Computed values

- Mn5CrO8 (space group C2/m): r2SCAN+U conventional cell volume (28 atoms) 311.1 Å³, volume per atom 11.11 Å³
- ZrCu2Pb (space group P63/mmc): r²SCAN volume of the unit cell 141.3 Å³, number of atoms in the cell 8
- Be4Cr3O13 (space group P-4): r²SCAN unit cell volume (20 atoms) 321.4 Å³
- Lu2Co2Al (space group Fdd2): GGA-PBE unit-cell volume (40 atoms) 707.2 Å³
- Pb2CaSbBr2Cl (space group P4/mmm): LAK unit cell volume 250.4 Å³, number of formula units Z 1, volume per atom 35.77 Å³
- C7H6Cl2N2S (space group P-1): r2SCAN+rVV10 unit cell volume 428.4 Å³, number of atoms in the cell 36
- Na3LuBrCl5 (space group P1): PET-MAD-S 1.6 (machine-learned potential) cell volume 266.1 Å³, number of formula units Z 1
- CuGaGe (space group P4/nmm): LDA volume of the conventional unit cell (6 atoms) 95.19 Å³
- Cu2ZnSiSe2Te2 (space group Fmm2): r²SCAN unit cell volume (32 atoms) 761.8 Å³
- manganese disulfide (space group Pa-3): GGA-PBEsol unit cell volume 160.8 Å³, number of formula units Z 4
- TaW3 (space group P4/mmm): r²SCAN unit-cell volume (Z = 1) 65.24 Å³
- In2Ga4NP4As (space group P1): GGA-PBEsol unit cell volume (Z = 1) 243.8 Å³
- K3NaV2Cl9 (space group C2/m): r2SCAN+U+rVV10 volume of the unit cell 741.0 Å³, number of atoms in the cell 30
- Ba2BiTaO6 (space group P4/mmm): LDA volume of the unit cell (Z = 1) 153.3 Å³, volume per atom 15.33 Å³
- Cd2AlGaAs2S2 (space group Pm): GGA-PBEsol volume of the conventional unit cell 188.4 Å³, number of formula units Z 1, volume per atom 23.55 Å³
- Gd3ScS6 (space group Pmn2_1): GGA-PBE unit-cell volume (Z = 2) 428.2 Å³
- selenium trioxide (space group R-3): r2SCAN+rVV10 volume of the conventional unit cell (hexagonal axes, 24 atoms) 276.2 Å³, volume per atom 11.51 Å³
- Mg3P2 (space group Pn-3m): GGA-PBE volume of the unit cell (10 atoms) 218.7 Å³, volume per atom 21.87 Å³
- Ti5MoC6 (space group C2/m): r²SCAN unit-cell volume (Z = 2) 243.3 Å³
- Ba2GaN (space group Pnma): r²SCAN volume of the conventional unit cell (16 atoms) 464.0 Å³
- KEuO2 (space group R-3m): r²SCAN unit cell volume (hexagonal axes) 202.3 Å³, number of formula units Z 3
- PtS (space group P42/m): HSE06 cell volume (16 atoms) 272.2 Å³
- RbBaHgBi (space group F-43m): MACE-MPA-0+D3(BJ) (machine-learned potential) cell volume V (16 atoms) 603.0 Å³
- AlNi2Cu5 (space group C2/m): r²SCAN volume of the conventional unit cell 182.7 Å³, number of atoms in the cell 16
- C20H14ClNO3 (space group P-1): r2SCAN+rVV10 volume of the conventional unit cell (78 atoms) 766.7 Å³, volume per atom 9.830 Å³
- CuAl2-type AgIn2: optB88-vdW volume of the unit cell 280.0 Å³, number of formula units Z 4
- NiFe (space group Pm-3m): vdW-DF-cx volume of the unit cell 22.20 Å³, number of atoms in the cell 2, volume per atom 11.10 Å³
- CeSnF7 (space group P2_1): r2SCAN+U unit cell volume (Z = 2) 297.4 Å³, volume per atom 16.52 Å³
- ZrNb3C3 (space group R3m): r2SCAN+SOC unit cell volume (hexagonal axes) 273.2 Å³, number of atoms in the cell 21
- Al2InGa3As6 (space group P31m): GGA-PBEsol cell volume 282.5 Å³, number of atoms in the cell 12, volume per atom 23.54 Å³
- GaCrF6 (space group R32): r2SCAN+U unit cell volume (hexagonal axes) 555.8 Å³, number of atoms in the cell 48
- GeSi5N8 (space group Pm): GFN1-xTB (tight binding) cell volume V 161.9 Å³, number of formula units Z 1, volume per atom 11.56 Å³